Simulation summary

| Crystal | Space group | System | Method | Remark | Result |
|---|---|---|---|---|---|
| BaAuBSe3 | C2/m, no. 12 | at a pressure of 6 GPa | DFT-r2SCAN | - | minimum optical phonon frequency ω_min at the Γ point (imaginary modes negative) 25.35 cm^-1 |
| In3Al2GaSb6 | C2/m, no. 12 | - | DFT-PBEsol | - | minimum optical phonon frequency ω_min at the Γ point (imaginary modes negative) 40.67 cm^-1 |
| BiSbTe3 | P2/m, no. 10 | at a pressure of 0.5 GPa | r2SCAN+D3(BJ) | - | minimum optical phonon frequency ω_min at the Γ point (imaginary modes negative) 35.97 cm^-1 |
| cubic spinel CdV2O4 | - | - | PET-OMat-S (machine-learned potential) | not the ground state | minimum optical phonon frequency ω_min at the Γ point (imaginary modes negative) 127.9 cm^-1 |
| Ti3Co2Cu | P4/mmm, no. 123 | +3% biaxial (001) strain at constant perpendicular cell length | EAM (force field) | - | minimum optical phonon frequency ω_min at the Γ point (imaginary modes negative) 115.7 cm^-1 |
| Sr2SI2 | P-3m1, no. 164 | - | rVV10 | - | minimum optical phonon frequency ω_min at the Γ point (imaginary modes negative) 46.44 cm^-1 |
| Pd5SnSe2 | I4/mmm, no. 139 | +3% biaxial (001) strain at constant perpendicular cell length | r2SCAN+D3(BJ) | - | minimum optical phonon frequency ω_min at the Γ point (imaginary modes negative) 66.15 cm^-1 |
| ScGa2AlN4 | Pmm2, no. 25 | - | DFT-PBEsol | - | minimum optical phonon frequency ω_min at the Γ point (imaginary modes negative) 137.2 cm^-1; direction-averaged optical dielectric constant 6.008; direction-averaged n(0) 2.451 |
| TiZrSSe3 | P3m1, no. 156 | constrained to the TiMoSSe3 lattice | r2SCAN+D3(BJ) | - | minimum optical phonon frequency ω_min at the Γ point (imaginary modes negative) 23.54 cm^-1 |
| LaIrAl3 | I4mm, no. 107 | - | N12 | - | minimum optical phonon frequency ω_min at the Γ point (imaginary modes negative) 73.11 cm^-1 |
| Sn3Si2C3 | Fmm2, no. 42 | - | PET-OMat-S (machine-learned potential) | - | minimum optical phonon frequency ω_min at the Γ point (imaginary modes negative) -111.4 cm^-1 |
| NiAu2In4 | R-3m, no. 166 | - | DFT-r2SCAN | - | minimum optical phonon frequency ω_min at the Γ point (imaginary modes negative) 54.93 cm^-1 |
| Ba2Pd3 | Immm, no. 71 | constrained to the Sr2Pd3 lattice | DFT-r2SCAN | - | minimum optical phonon frequency ω_min at the Γ point (imaginary modes negative) 70.12 cm^-1 |
| MgYSn2 | I4/mmm, no. 139 | - | MACE-MPA-0 (machine-learned potential) | - | minimum optical phonon frequency ω_min at the Γ point (imaginary modes negative) 76.12 cm^-1 |
| ordered In0.5Al0.5O | Pna2_1, no. 33 | - | SevenNet-0 (machine-learned potential) | - | minimum optical phonon frequency ω_min at the Γ point (imaginary modes negative) 30.07 cm^-1 |
| HfPdAgAl | F-43m | at 5 GPa | DFT (LDA) | - | minimum optical phonon frequency ω_min at the Γ point (imaginary modes negative) 111.0 cm^-1 |